Calculated properties

Task: estimate the TM result for SnGeSi (#8) (remark: doubtful: it includes the strain energy of another functional's geometry).
Answer: ΔH$_{mix}$ relative to Ge$_2$Si (Imma) and Sn$_2$Si (Imma) 8.274 meV per atom